Fe4Co3 in R-3m by DFT (r2SCAN) → reflectance (450 nm) 50 %, reflectance (550 nm) 50 %, reflectance (633 nm) 50 %, reflectance (650 nm) 51 %
SrIr2GaSi in P4/nmm by DFT (r2SCAN) → reflectance (450 nm) 50 %, reflectance (550 nm) 54 %, reflectance (633 nm) 55 %, reflectance (650 nm) 55 %
Ti4WIr5 in P4/mmm by DFT (r2SCAN) → reflectance (450 nm) 57 %, reflectance (550 nm) 57 %, reflectance (633 nm) 54 %, reflectance (650 nm) 53 %
Ta2PtSe4S2 in C2/m by r2SCAN+rVV10 → reflectance (450 nm) 35 %, reflectance (550 nm) 34 %, reflectance (633 nm) 33 %, reflectance (650 nm) 32 %
PdSbS in Pca21 by DFT (r2SCAN) → reflectance (450 nm) 44 %, reflectance (550 nm) 48 %, reflectance (633 nm) 49 %, reflectance (650 nm) 49 %
LaIrSb in I41md by r2SCAN+rVV10 → reflectance (450 nm) 40 %, reflectance (550 nm) 47 %, reflectance (633 nm) 51 %, reflectance (650 nm) 51 %
Nb4Ru5Ir4 in I4/m by DFT (r2SCAN) → reflectance (450 nm) 63 %, reflectance (550 nm) 63 %, reflectance (633 nm) 64 %, reflectance (650 nm) 65 %
SnNb3S6 in P63/mcm by DFT (r2SCAN) → reflectance (450 nm) 38 %, reflectance (550 nm) 38 %, reflectance (633 nm) 39 %, reflectance (650 nm) 38 %
Au5Zn in C2/m by DFT (r2SCAN) → reflectance (450 nm) 44 %, reflectance (550 nm) 68 %, reflectance (633 nm) 88 %, reflectance (650 nm) 89 %
Ba3PtIn3Sn2 in P-62m by DFT (r2SCAN) → reflectance (450 nm) 53 %, reflectance (550 nm) 53 %, reflectance (633 nm) 55 %, reflectance (650 nm) 57 %
Cu2Au5Zn5 in C2/m by DFT (r2SCAN) → reflectance (450 nm) 58 %, reflectance (550 nm) 69 %, reflectance (633 nm) 79 %, reflectance (650 nm) 80 %
MgZrAg2 in P4/mmm by DFT (r2SCAN) → reflectance (450 nm) 43 %, reflectance (550 nm) 41 %, reflectance (633 nm) 52 %, reflectance (650 nm) 56 %
Ag2Zn2Al in C2/c by DFT (r2SCAN) → reflectance (450 nm) 71 %, reflectance (550 nm) 65 %, reflectance (633 nm) 61 %, reflectance (650 nm) 60 %
PtAu in R-3m by DFT (r2SCAN) → reflectance (450 nm) 59 %, reflectance (550 nm) 65 %, reflectance (633 nm) 66 %, reflectance (650 nm) 66 %
La2Ni4Ge3Sb in P-4m2 by DFT (r2SCAN) → reflectance (450 nm) 40 %, reflectance (550 nm) 47 %, reflectance (633 nm) 47 %, reflectance (650 nm) 47 %
Ba2Ag3Zn4Ga in P-4m2 by DFT (r2SCAN) → reflectance (450 nm) 66 %, reflectance (550 nm) 71 %, reflectance (633 nm) 71 %, reflectance (650 nm) 72 %
Ti2V2Ru in I4/mmm by DFT (r2SCAN) → reflectance (450 nm) 57 %, reflectance (550 nm) 57 %, reflectance (633 nm) 56 %, reflectance (650 nm) 56 %
Rh4AgZnGa2 in P4/mmm by DFT (r2SCAN) → reflectance (450 nm) 51 %, reflectance (550 nm) 53 %, reflectance (633 nm) 53 %, reflectance (650 nm) 53 %
Mg2HfRh5B2 in P4/mbm by DFT (r2SCAN) → reflectance (450 nm) 45 %, reflectance (550 nm) 48 %, reflectance (633 nm) 49 %, reflectance (650 nm) 49 %
BiInS2 in P2 by r2SCAN+rVV10 → reflectance (450 nm) 31 %, reflectance (550 nm) 34 %, reflectance (633 nm) 38 %, reflectance (650 nm) 38 %
Cu4In3Sn in Pmm2 by DFT (r2SCAN) → reflectance (450 nm) 75 %, reflectance (550 nm) 75 %, reflectance (633 nm) 73 %, reflectance (650 nm) 73 %
Ta4RhSi in P4/mcc by DFT (r2SCAN) → reflectance (450 nm) 54 %, reflectance (550 nm) 52 %, reflectance (633 nm) 54 %, reflectance (650 nm) 55 %
SrAg5Se4 in Immm by DFT (r2SCAN) → reflectance (450 nm) 23 %, reflectance (550 nm) 21 %, reflectance (633 nm) 18 %, reflectance (650 nm) 17 %
La2RuIrB2N2 in P-4m2 by DFT (r2SCAN) → reflectance (450 nm) 35 %, reflectance (550 nm) 40 %, reflectance (633 nm) 51 %, reflectance (650 nm) 51 %
Sr2Ag3AuIn4 in P-4m2 by DFT (r2SCAN) → reflectance (450 nm) 61 %, reflectance (550 nm) 74 %, reflectance (633 nm) 75 %, reflectance (650 nm) 75 %
Ti5Cu in P-62m by DFT (r2SCAN) → reflectance (450 nm) 54 %, reflectance (550 nm) 59 %, reflectance (633 nm) 61 %, reflectance (650 nm) 60 %
NiRh4Cu in P4/mmm by DFT (r2SCAN) → reflectance (450 nm) 73 %, reflectance (550 nm) 74 %, reflectance (633 nm) 76 %, reflectance (650 nm) 77 %
Ca2LaBiN in P4/mmm by r2SCAN+rVV10 → reflectance (450 nm) 32 %, reflectance (550 nm) 24 %, reflectance (633 nm) 19 %, reflectance (650 nm) 18 %
KRhP in P4/nmm by r2SCAN+rVV10 → reflectance (450 nm) 37 %, reflectance (550 nm) 26 %, reflectance (633 nm) 21 %, reflectance (650 nm) 21 %
MgAu5Zn6 in Immm by DFT (r2SCAN) → reflectance (450 nm) 69 %, reflectance (550 nm) 73 %, reflectance (633 nm) 76 %, reflectance (650 nm) 76 %
SrLaCu10 in Pmmm by DFT (r2SCAN) → reflectance (450 nm) 50 %, reflectance (550 nm) 56 %, reflectance (633 nm) 63 %, reflectance (650 nm) 67 %
NdPt2B in P6222 by DFT (r2SCAN) → reflectance (450 nm) 45 %, reflectance (550 nm) 43 %, reflectance (633 nm) 53 %, reflectance (650 nm) 54 %